{"compound": "tantalum iridium carbide (Ta₄IrC₂)", "space_group": "Cmcm", "system": "193Ir Mössbauer spectrum", "method": "DFT (r2SCAN)", "isomer shift against Ir metal (Ir) [mm/s]": 1.90}
{"compound": "calcium zinc magnesium oxide (CaZnMg₂O₄)", "space_group": "Pmm2", "method": "MS-PBEl", "volume [Å³/atom]": 10.9}
{"compound": "intermetallic Y₃ScIn₄", "system": "(110) slab, about 10 Å thick, with Ga for the outermost In", "method": "hybrid DFT (HSE06)", "calculated band gap [eV]": 0.00}
{"compound": "Cs2VMnF6", "space_group": "Fm-3m", "system": "on the lattice of Rb2VMnF6", "method": "DFT-PBEsol", "remark": "without LO-TO splitting", "highest zone-center phonon [cm-1]": 456}
{"compound": "HfPtSe₃Te", "space_group": "P3m1", "method": "DFT (LDA)", "formation energy [eV/atom]": -0.84}
{"compound": "Hf₀.₅Mg₀.₅O₀.₉₁N₀.₃₉ in contact with InGaAs₂", "method": "r2SCAN with hybrid band edges", "remark": "a learned potential made the glass; this method failed its lab check", "electron barrier [eV]": 2.397, "hole barrier [eV]": 1.441}
{"compound": "rutile O₂Sn", "space_group": "P4₂/mnm", "system": "Ru atom occupying a Sn lattice site", "method": "hybrid DFT (HSE06)", "remark": "further charges may be stable", "emission width at 300 K (electron capture at charge +1) [eV]": 0.56}
{"compound": "intermetallic CoNi₂Cu", "space_group": "P4/mmm", "method": "DFT (r2SCAN)", "resistivity times mean free path along worst axis [×10⁻¹⁶ Ω m²]": 7.90, "spin polarisation of current [%]": 49}
{"compound": "FeB-type LaSi", "method": "PBE0", "magnetic moment [μB/atom]": 0.00}
{"compound": "Br₅ClCs₂Th", "space_group": "I4mm", "method": "r2SCAN + SOC", "valence spin splitting [meV]": 6, "valence spin splitting coefficient α [eV Å]": 0.13, "conduction spin splitting [meV]": 0.00}
{"compound": "intermetallic FeCoNi₂", "space_group": "Pmm2", "method": "DFT-PBEsol", "longest distance from Co to its first shell of neighbours [Å]": 2.470}
{"compound": "rock salt ClNa", "space_group": "Fm-3m", "method": "r2SCAN0", "bulk modulus [GPa]": 28, "measured": "bulk modulus 23.8 GPa (adiabatic)"}